Simulation summary

C7H9NO2S (P1) was studied in HSE06+D3 (remark: doubtful), where its average electron effective mass equals 2.53 m_e.
Within MS2, ordered ZnS0.5Se0.5 (Cm) (+1% uniaxial strain along [100]) is found to have an average electron effective mass of 0.16 m_e.
GdCrF6 (R-3) was studied in r2SCAN+U, where its average electron effective mass equals 10.00 m_e.
Within r2SCAN+rVV10, C11H13N3O3 (P21) is found to have an average electron effective mass of 13.00 m_e.